[r2SCAN+rVV10] Pm-3m LiTl(110) on P-62m Pd2Si(10-10): work of separation = 2.00 J/m², shortest distance across = 2.57 Å, contact potential = -1.08 eV
[r2SCAN+rVV10] β-Ta2N (10-10)/cubic BeS (110) (remark: this method failed a lab check: work of separation): work of separation = 1.98 J/m²
[r2SCAN+rVV10] trigonal SnSe2 (0001)/monoclinic Ta2O5 (110): work of separation = 0.436 J/m², shortest distance across = 2.83 Å, interface dipole = -0.847 eV
[r2SCAN+rVV10] bct In (101)/bcc Cs (111): work of separation = 0.774 J/m², shortest distance across = 3.79 Å, contact potential = 1.98 eV
[r2SCAN+rVV10] fluorite-type PtIn2 (111)/trigonal CaI2 (0001) (remark: this method failed a lab check: work of separation): work of separation = 0.207 J/m²
[r2SCAN+rVV10] F-43m SiC(110) on P-421m BaTe3(100): work of separation = 0.99 J/m², shortest distance across = 2.22 Å, interface dipole = 0.20 eV
[r2SCAN+rVV10] trigonal HfSe2 (0001)/hexagonal BN (0001): work of separation = 0.31 J/m², shortest distance across = 3.41 Å, interface dipole = 0.24 eV
[r2SCAN+rVV10] NaCl-type ErAs (100)/TiO2 (100) [P42/mnm] (remark: this method failed a lab check: work of separation): work of separation = 0.67 J/m²
[r2SCAN+rVV10] Fm-3m PbTe(100) on Fm-3m CaO(100): work of separation = 0.49 J/m², shortest distance across = 2.95 Å, interface dipole = 1.35 eV
[r2SCAN+rVV10] ZrO2 (101) (tetragonal zirconia type)/Fe (110) interface (remark: this method failed a lab check: a work of adhesion's change between two substrates): work of separation = 1.66 J/m², work of adhesion (at most twice the metal's surface energy) = 1.66 J/m², contact angle = 115 degrees; vs lab value: Fe on ZrO2: work of adhesion = 1.37 J/m² (liquid metal, in Ar + H2, sessile drop contact angle)
[r2SCAN+rVV10] H-phase Ti2AlN (0001)/t-HfO2 (100), lattice match 3 (remark: this method failed a lab check: work of separation): work of separation = 2.37 J/m²
[r2SCAN+rVV10] tetragonal MnIr (110)/cubic Nb3Sn (100): work of separation = 4.52 J/m², shortest distance across = 2.65 Å, contact potential = 0.72 eV